Calculated properties

## hexagonal LaAu2In [No. 194]
r2SCAN results
unit cell volume: 190.9 Å³
number of formula units Z: 2

## LiNbO3-type lithium tantalate
MS1 results
unit cell volume (hexagonal axes, Z = 6): 317.6 Å³
volume per atom: 10.59 Å³

## trigonal Ga4As3Sb [No. 156]
PBEsol results
cell volume: 192.9 Å³
number of formula units Z: 1

## monoclinic Li2CdGeSe3Te [No. 8]
PBEsol results
volume of the unit cell (Z = 2): 408.7 Å³

## Zn3Fe2SiS8 [Pc]
r2SCAN results
unit cell volume (28 atoms): 574.8 Å³
volume per atom: 20.53 Å³

## Ge6S3Se2Te [C2/m]
PBEsol results
unit cell volume: 508.2 Å³
number of atoms in the cell: 24

## tetragonal RaAgSH [No. 129]
rSCAN results
unit cell volume: 178.5 Å³
number of formula units Z: 2

## tetragonal La5Cu5O13 [No. 83]
r2SCAN+U results
unit cell volume (23 atoms): 281.1 Å³

## rhombohedral ordered In0.5Ga0.25Al0.25Sb [No. 160]
PET-OMAD-S+D3(BJ) (machine-learned potential) results
cell volume V (hexagonal axes): 732.8 Å³
number of atoms in the cell: 24

## cubic IrRu7 [No. 225]
OFR2 results
unit-cell volume: 433.1 Å³
number of formula units Z: 4

## tetragonal V3Te2 [No. 139]
LDA results
conventional cell volume: 186.1 Å³
number of formula units Z: 2

## LiPd2Tl [I4/mmm]
SevenNet-l3i5 (machine-learned potential) results
unit cell volume (8 atoms): 133.6 Å³
volume per atom: 16.70 Å³

## monoclinic ZrSn2O6 [No. 14]
r2SCAN+rVV10 results
unit cell volume: 856.1 Å³
number of atoms in the cell: 72
volume per atom: 11.89 Å³

## tetragonal MnPtNi6 [No. 123]
PET-OMat-S (machine-learned potential) results
volume of the conventional unit cell (Z = 1): 93.62 Å³

## tetragonal CsPd4Al2Te2 [No. 139]
r2SCAN+rVV10 results
unit cell volume: 401.2 Å³
number of formula units Z: 2
volume per atom: 22.29 Å³

## tetragonal Fe2NiB [No. 82]
r2SCAN results
cell volume V (32 atoms): 308.8 Å³

## CdIn4As4Se [R3m]
HSE06+D3 results
volume of the unit cell (hexagonal axes, Z = 3): 823.2 Å³

## monoclinic SnTiSi2O7 [No. 5]
optB88-vdW results
unit-cell volume (Z = 2): 265.5 Å³

## cubic MgCuAl4O8 [No. 216]
MACE-MPA-0 (machine-learned potential) results
unit-cell volume: 546.4 Å³
number of formula units Z: 4
volume per atom: 9.757 Å³

## Cd3HgZn2S6 [P3m1]
PET-OMat-S (machine-learned potential) results
unit cell volume (12 atoms): 290.7 Å³

## hexagonal Rb3Cu3As2 [No. 186]
r2SCAN+rVV10 results
cell volume V: 469.6 Å³
number of atoms in the cell: 16

## cubic HfZrMoRh [No. 216]
PBEsol results
cell volume (16 atoms): 275.2 Å³

## monoclinic Rb3CeP2S8 [No. 4]
r2SCAN+rVV10 results
volume of the unit cell (28 atoms): 750.7 Å³

## tetragonal Ba4Se3Te [No. 139]
PET-MAD-S 1.6 (machine-learned potential) results
unit cell volume: 612.5 Å³
number of formula units Z: 2